First-principles data

| Crystal | Symmetry | Functional | Result |
|---|---|---|---|
| Li3Ce2MnS6 | #12 | r2SCAN meta-GGA | V_zz(Mn) 0.53 ×10²¹ V/m²; EFG asymmetry parameter η at the Mn site 0.07; Mn NQCC (absolute value) 4.26 MHz; highest Mn NQR frequency 1.28 MHz |
| BaAgGaGe2 | #119 | r2SCAN meta-GGA | V_zz(Ba) 3.70 ×10²¹ V/m²; EFG asymmetry parameter η at the Ba site 0.00; Ba NQCC (absolute value) 21.1 MHz; highest Ba NQR frequency 10.6 MHz; V_zz(Ag) -3.10 ×10²¹ V/m²; EFG asymmetry parameter η at the Ag site 0.00 |
| low-pressure magnesium boronitride | - | r2SCAN meta-GGA | V_zz(B) -3.79 ×10²¹ V/m²; EFG asymmetry parameter η at the B site 0.00; B NQCC (absolute value) 3.72 MHz; highest B NQR frequency 1.86 MHz |
| ZrSiTe4 | #36 | r²SCAN+rVV10 | V_zz(Zr) -5.57 ×10²¹ V/m²; EFG asymmetry parameter η at the Zr site 0.09; Zr NQCC (absolute value) 23.7 MHz; highest Zr NQR frequency 7.10 MHz; V_zz(Si) -5.25 ×10²¹ V/m²; EFG asymmetry parameter η at the Si site 0.08 |
| Rb3Co2Br8 | #166 | r²SCAN+U+rVV10 | V_zz(Co) 0.34 ×10²¹ V/m²; EFG asymmetry parameter η at the Co site 0.00; Co NQCC (absolute value) 3.50 MHz; highest Co NQR frequency 0.749 MHz |
| Ba2CoO4 | #62 | r²SCAN+U | V_zz(Co) 2.81 ×10²¹ V/m²; EFG asymmetry parameter η at the Co site 0.94; Co NQCC (absolute value) 28.5 MHz; highest Co NQR frequency 5.54 MHz |
| TiRh2 | Pnma | r2SCAN meta-GGA | V_zz(Ti) 1.33 ×10²¹ V/m²; EFG asymmetry parameter η at the Ti site 0.08; Ti NQCC (absolute value) 7.95 MHz; highest Ti NQR frequency 1.70 MHz |
| Fr3Cd2Cl7 | #139 | r²SCAN+rVV10 | V_zz(Cd) -2.56 ×10²¹ V/m²; EFG asymmetry parameter η at the Cd site 0.00 |
| Rb2Cr3MoF12 | C2/m | r²SCAN+U | V_zz(Rb) -4.20 ×10²¹ V/m²; EFG asymmetry parameter η at the Rb site 0.37; Rb NQCC (absolute value) 13.5 MHz; highest Rb NQR frequency 6.93 MHz; V_zz(Mo) -8.33 ×10²¹ V/m²; EFG asymmetry parameter η at the Mo site 0.71 |
| YCdIO6 | #163 | r2SCAN meta-GGA | V_zz(Y) 11.8 ×10²¹ V/m²; EFG asymmetry parameter η at the Y site 0.00; V_zz(Cd) 2.78 ×10²¹ V/m²; EFG asymmetry parameter η at the Cd site 0.00; V_zz(I) 1.48 ×10²¹ V/m²; EFG asymmetry parameter η at the I site 0.00 |
| Rb2Rh2NpS6 | C2/m | r2SCAN meta-GGA | V_zz(Rb) -9.32 ×10²¹ V/m²; EFG asymmetry parameter η at the Rb site 0.17; Rb NQCC (absolute value) 30.1 MHz; highest Rb NQR frequency 15.1 MHz; V_zz(Rh) -0.91 ×10²¹ V/m²; EFG asymmetry parameter η at the Rh site 0.69 |
| Ca2ZnN2 | #139 | r2SCAN meta-GGA | V_zz(Ca) 4.54 ×10²¹ V/m²; EFG asymmetry parameter η at the Ca site 0.00; Ca NQCC (absolute value) 4.48 MHz; highest Ca NQR frequency 0.960 MHz; V_zz(Zn) -21.2 ×10²¹ V/m²; EFG asymmetry parameter η at the Zn site 0.00 |
| LiCrAsO | #51 | r2SCAN meta-GGA | V_zz(Li) -0.33 ×10²¹ V/m²; EFG asymmetry parameter η at the Li site 0.87; Li NQCC (absolute value) 0.317 MHz; highest Li NQR frequency 0.178 MHz; V_zz(Cr) -9.02 ×10²¹ V/m²; EFG asymmetry parameter η at the Cr site 0.11 |
| La2Te | Cmcm | r²SCAN+rVV10 | V_zz(Te) -4.34 ×10²¹ V/m²; EFG asymmetry parameter η at the Te site 0.30 |
| CaPdO3 | #182 | r2SCAN meta-GGA | V_zz(Ca) -1.17 ×10²¹ V/m²; EFG asymmetry parameter η at the Ca site 0.00; Ca NQCC (absolute value) 1.16 MHz; highest Ca NQR frequency 0.248 MHz; V_zz(O) -14.0 ×10²¹ V/m²; EFG asymmetry parameter η at the O site 0.06 |
| NiAuZn6 | #12 | r2SCAN meta-GGA | V_zz(Ni) 1.36 ×10²¹ V/m²; EFG asymmetry parameter η at the Ni site 0.29; Ni NQCC (absolute value) 5.31 MHz; highest Ni NQR frequency 2.69 MHz |